Compound & Symmetry & Method & Result \\
\hline
KZrSe$_2$F & P2$_1$/m & r2SCAN+rVV10 & conventional cell volume (Z = 2) 247.7 Å³ \\
chalcopyrite BeCN$_2$ & - & r2SCAN+rVV10 & conventional cell volume (16 atoms) 97.28 Å³ \\
BaHgSe$_2$ & Pmc2$_1$ & DFT (PBE) & conventional cell volume 517.9 Å³; number of atoms in the cell 16 \\
InGa$_3$Tl$_4$Se$_8$ & P3m1 & r2SCAN+D3(BJ) & conventional cell volume 450.0 Å³; number of formula units Z 1; volume per atom 28.12 Å³ \\
CsCl-type ScAg & - & PET-OMAD-S (machine-learned potential) & conventional cell volume (Z = 1) 38.62 Å³; volume per atom 19.31 Å³ \\
Sn & R$\bar{3}$m & PBE+D3 & conventional cell volume (hexagonal axes, 3 atoms) 88.64 Å³ \\
BaSr3Zr4O12 & Pm & DFT (PBE) & conventional cell volume 288.9 Å³; number of formula units Z 1; volume per atom 14.45 Å³ \\
NbVMo2 & P4/mmm & r2SCAN meta-GGA & conventional cell volume (Z = 1) 62.00 Å³; volume per atom 15.50 Å³ \\
Mo$_3$Cr & Pm$\bar{3}$n & DFT-LDA & conventional cell volume 113.8 Å³; number of atoms in the cell 8 \\
ZrRuRhGa & F-43m & BEEF-vdW & conventional cell volume (Z = 4) 253.0 Å³; volume per atom 15.81 Å³ \\
Sc4Si & Cmcm & r2SCAN meta-GGA & conventional cell volume 455.0 Å³; number of atoms in the cell 20 \\
Ga2AlB2As5 & Cm & MACE-MPA-0 (machine-learned potential) & conventional cell volume 388.5 Å³; number of formula units Z 2 \\
SrMgBr$_4$ & P4/mmm & r2SCAN meta-GGA & conventional cell volume (6 atoms) 180.4 Å³; volume per atom 30.07 Å³ \\
HfZr & P-6m2 & DFT (PBEsol) & conventional cell volume 44.02 Å³; number of formula units Z 1 \\
ThTiGe$_3$ & P6$_3$/mmc & r2SCAN meta-GGA & conventional cell volume 197.9 Å³; number of formula units Z 2 \\
ordered Ga$_{0.875}$Al$_{0.125}$P & P3m1 & PET-OMAD-S (machine-learned potential) & conventional cell volume (16 atoms) 322.5 Å³; volume per atom 20.16 Å³ \\
PdTl & P6$_3$/mmc & r2SCAN meta-GGA & conventional cell volume (4 atoms) 86.60 Å³ \\
Heusler NbNi$_2$Ga & - & MS-B86bl & conventional cell volume 208.7 Å³; number of formula units Z 4 \\
CsNpTe$_2$Cl & P2$_1$/m & r2SCAN+rVV10 & conventional cell volume (Z = 2) 391.1 Å³ \\
Hg3ZnSe4 & P3m1 & WC & conventional cell volume (8 atoms) 221.1 Å³ \\
MgAgSb & F$\bar{4}$3m & LAK & conventional cell volume (Z = 4) 291.7 Å³ \\
ordered Sr$_{0.25}$Ca$_{0.75}$AuP & C2/m & DFT (PBEsol) & conventional cell volume 499.4 Å³; number of atoms in the cell 24 \\
Nb$_6$MoRh & Cmmm & r2SCAN meta-GGA & conventional cell volume (16 atoms) 272.3 Å³ \\
LaOs$_2$ & P6$_3$/mmc & B3LYP & conventional cell volume (Z = 4) 238.6 Å³; volume per atom 19.88 Å³ \\
Fe$_2$CoGa & F$\bar{4}$3m & PBE+D3 & conventional cell volume 182.1 Å³; number of atoms in the cell 16 \\
Ir$_2$CuNiAl$_4$ & C222 & PET-OMat-S (machine-learned potential) & conventional cell volume 215.0 Å³; number of atoms in the cell 16; volume per atom 13.44 Å³ \\
Sr2MoWO8 & I-4m2 & r2SCAN meta-GGA & conventional cell volume 406.2 Å³; number of formula units Z 2; volume per atom 16.93 Å³ \\
MgScNi & I4mm & HSE06 hybrid DFT & conventional cell volume (Z = 2) 108.2 Å³ \\
ScBN$_2$ & P$\bar{3}$m1 & DFT (PBEsol) & conventional cell volume (Z = 3) 98.50 Å³ \\
Ba$_2$SnO$_4$ & Pbam & vdW-DF3-opt2 & conventional cell volume (14 atoms) 235.3 Å³ \\
Ta$_2$Cr$_2$C$_3$ & R$\bar{3}$m & DFT (PBEsol) & conventional cell volume (hexagonal axes) 221.6 Å³; number of formula units Z 3 \\
P$_2$Te$_2$O$_9$ & Cc & r2SCAN meta-GGA & conventional cell volume (Z = 4) 686.4 Å³ \\